## Zn2Ga3Al4 (space group No. 12)
r2SCAN meta-GGA results
average Bader volume of Zn: 15.8 Å3
average Bader volume of Ga: 18.7 Å3
average Bader volume of Al: 14.1 Å3

## ordered Mg0.5Zn0.5S (space group No. 33), temperature: 300
r²SCAN+rVV10 results
κ_L along the highest-κ direction at room temperature (r2SCAN, BTE): 13.48 W/(m K)
Tr(κ_L)/3 of the isotopically pure material at room temperature (BTE, r2SCAN functional): 13.23 W/(m K)
Γ_4ph/Γ_total of heat-carrying phonons at room temperature (r2SCAN, BTE): 9.3 %
phonon MFP at 50% of cumulative κ_L at room temperature from the Boltzmann transport equation with r2SCAN: 195.0 nm
aa component of the lattice thermal conductivity tensor at room temperature (BTE with r2SCAN force constants): 12.30 W/(m K)
κ_lat,b (300 K, BTE, r2SCAN): 12.65 W/(m K)